{"compound": "C₃Fe₂La₂", "space_group": "C2/m", "method": "DFT (r2SCAN)", "volume of the unit cell (14 atoms) [Å³]": 208.0, "volume per atom [Å³]": 14.86}
{"compound": "ordered ScTa₀.₅Nb₀.₅O₄", "space_group": "P2", "method": "DFT (PBEsol)", "volume of the unit cell (12 atoms) [Å³]": 138.8}
{"compound": "MgO₈SiV₂", "space_group": "Amm2", "method": "DFT (PBE)", "volume of the unit cell (24 atoms) [Å³]": 274.8}
{"compound": "CdS₃SeZn₃", "space_group": "R3m", "method": "DFT (PBEsol)", "volume of the unit cell (hexagonal axes) [Å³]": 510.2, "number of formula units Z": 3}
{"compound": "Al6SbAs4P", "space_group": "Cm", "method": "RPBE", "volume of the unit cell (24 atoms) [Å³]": 597.1}
{"compound": "ordered AlP₀.₅Sb₀.₅", "space_group": "Pmc2₁", "method": "DFT (LDA)", "volume of the unit cell [Å³]": 192.7, "number of atoms in the cell": 8}
{"compound": "PbSr₅Te₆", "space_group": "P3̄1m", "method": "DFT (r2SCAN)", "volume of the unit cell [Å³]": 453.7, "number of atoms in the cell": 12}
{"compound": "GaInLiNaS₄", "space_group": "C2", "method": "DFT (PBEsol)", "volume of the unit cell [Å³]": 1119, "number of formula units Z": 6}
{"compound": "Mo₆Nb₅Si₄V", "space_group": "C2", "method": "DFT (r2SCAN)", "volume of the unit cell [Å³]": 486.3, "number of formula units Z": 2}
{"compound": "BaCd₂PtSi", "space_group": "I4mm", "method": "r2SCAN+rVV10", "volume of the unit cell (10 atoms) [Å³]": 234.6}
{"compound": "As₈In₇IrS₃₂", "space_group": "I4̄", "method": "r2SCAN+rVV10", "volume of the unit cell (96 atoms) [Å³]": 2407}
{"compound": "Cs₃IO", "space_group": "Pm3̄m", "method": "MACE-MPA-0 (machine-learned potential)", "volume of the unit cell (Z = 1) [Å³]": 211.5}